First-principles data

| Formula | Symmetry | System | Method | Remark | Result |
|---|---|---|---|---|---|
| Sr3GeO5 | P4/ncc | self-trapped electron | DFT-r2SCAN | - | trapping energy 0.43 eV; level below conduction band 2.65 eV; distortion energy 2.22 eV; hopping barrier 0.43 eV |
| RbZn2(BO3)Cl2 | No. 155 | self-trapped hole (STH) | DFT-r2SCAN | - | trapping energy 0.42 eV; level above valence band 0.98 eV; distortion energy 0.56 eV |
| K7BaY2B15O30 | No. 155 | self-trapped electron polaron | DFT-r2SCAN | - | trapping energy 0.29 eV; level below conduction band 2.30 eV; distortion energy 2.01 eV |
| Li2Ba2SbAs | P-6m2 | self-trapped hole | r²SCAN+rVV10 | no self-trapped carrier was found | trapping energy 0.00 eV |